Q: What does r2SCAN give for monoclinic Li1 Mn1 O4 Ti1 [C2/c]?
A: The volume of the unit cell is 293.4 Å³, the number of formula units Z is 4 and the volume per atom is 10.48 Å³.

Task: estimate the EAM (force field) result for orthorhombic Au8 Ta1 Zr1 [Cmmm] (remark: doubtful: it relaxed to a cell whose proportions differ from the given one's by over 8%).
Answer: volume of the unit cell 361.6 Å³ and number of atoms in the cell 20

Q: What does r²SCAN+SOC give for trigonal Hg3 Se5 Te1 Zn3 [P3m1]?
A: The volume of the conventional unit cell is 321.6 Å³, the number of atoms in the cell is 12 and the volume per atom is 26.80 Å³.

Task: estimate the r²SCAN+rVV10 result for La4BiAs3 [Pmmm].
Answer: volume of the unit cell 249.1 Å³ and number of atoms in the cell 8

Q: What does r2SCAN give for CuSbAs2 [I-42d]?
A: The volume of the unit cell (Z = 4) is 387.2 Å³.

Q: What does r2SCAN give for rhombohedral C2 Ta1 V1 [R3̄m]?
A: The volume of the unit cell (hexagonal axes) is 121.6 Å³ and the number of formula units Z is 3.

Q: What does r²SCAN+rVV10 give for CsRbBe2V2O8 [P-3m1]?
A: The volume of the conventional unit cell is 201.3 Å³ and the number of formula units Z is 1.

Task: estimate the r2SCAN result for cubic Al1 Au1 Ti1 [F4̄3m].
Answer: unit cell volume (12 atoms) 223.4 Å³

Task: estimate the PBE result for Cu5S4Te [Cm].
Answer: unit cell volume 387.6 Å³ and number of atoms in the cell 20

Q: What does r2SCAN give for monoclinic Mo3 W1 [C2/m]?
A: The volume of the conventional unit cell is 502.7 Å³ and the number of formula units Z is 8.

Task: estimate the PET-OMat-S (machine-learned potential) result for tetragonal As1 B2 P1 [P4̄m2].
Answer: unit cell volume 51.35 Å³ and number of formula units Z 1

Task: estimate the rVV10 result for HfCl4 [I-42m].
Answer: conventional cell volume (Z = 2) 301.1 Å³

Task: estimate the LDA result for orthorhombic Mg1 Se1 Te4 Zn4 [Imm2].
Answer: unit cell volume 543.0 Å³ and number of formula units Z 2

Task: estimate the rev-vdW-DF2 result for rhombohedral As2 Pb1 Si1 [R3m].
Answer: volume of the conventional unit cell (hexagonal axes, 12 atoms) 349.8 Å³

Task: estimate the PBE result for orthorhombic Ca1 Li1 Sb1 [Pnma].
Answer: unit cell volume 296.9 Å³ and number of atoms in the cell 12

Task: estimate the PBE+U result for cubic F3 Fe1 [Im3̄].
Answer: cell volume 460.5 Å³ and number of formula units Z 8

Q: What does PET-MAD-S 1.6 (machine-learned potential) give for monoclinic Pb1 Si1 Sn1 [Cm]?
A: The unit cell volume (Z = 4) is 381.6 Å³.

Q: What does r²SCAN+rVV10 give for rhombohedral In2 Se2 Te1 [R3̄m]?
A: The unit cell volume (hexagonal axes, 15 atoms) is 406.9 Å³.

Task: estimate the r2SCAN result for anglesite (PbSO₄) [Pnma].
Answer: volume of the conventional unit cell (24 atoms) 319.4 Å³

Task: estimate the r2SCAN result for trigonal C1 Mg12 N1 O13 Ti3 [P3m1].
Answer: cell volume (Z = 1) 282.9 Å³

Q: What does r2SCAN give for tetragonal F7 Rb3 Si1 [P4/mbm]?
A: The unit cell volume is 361.7 Å³, the number of atoms in the cell is 22 and the volume per atom is 16.44 Å³.

Q: What does r2SCAN give for hexagonal Li3P [P63/mmc]?
A: The volume of the unit cell (8 atoms) is 116.1 Å³.

Task: estimate the PBEsol result for rock-salt ZnS [Fm3̄m].
Answer: unit cell volume 126.1 Å³ and number of atoms in the cell 8

Q: What does r²SCAN+D4 give for orthorhombic Bi1 Br1 S1 [Pnma]?
A: The unit cell volume (Z = 4) is 373.6 Å³.

Task: estimate the r2SCAN result for tetragonal Li4 Pt1 [I4/m].
Answer: unit cell volume 145.9 Å³, number of formula units Z 2 and volume per atom 14.59 Å³

Task: estimate the PBEsol result for ZrPt8 [I4/mmm].
Answer: unit cell volume (Z = 2) 277.8 Å³

Q: What does PBEsol give for PbCdSe2 [Pmc21]?
A: The cell volume (Z = 2) is 253.8 Å³.

Q: What does r2SCAN give for orthorhombic ordered MoSn₁.₅Si₀.₅ [Fmm2]?
A: The unit cell volume (24 atoms) is 466.4 Å³.

Task: estimate the RPBE result for β-tin Si.
Answer: unit-cell volume 62.07 Å³, number of atoms in the cell 4 and volume per atom 15.52 Å³

Q: What does r²SCAN+U+rVV10 give for orthorhombic Li1 Mn1 O6 Si2 [Cmce]?
A: The volume of the conventional unit cell is 427.6 Å³, the number of formula units Z is 4 and the volume per atom is 10.69 Å³.

Q: What does revPBE+D3 give for hcp Y [P6₃/mmc]?
A: The volume of the conventional unit cell is 62.64 Å³, the number of atoms in the cell is 2 and the volume per atom is 31.32 Å³.

Task: estimate the r²SCAN+U+rVV10 result for hexagonal Cl9 Cs3 Ti2 [P6₃/mmc].
Answer: unit-cell volume (Z = 2) 807.0 Å³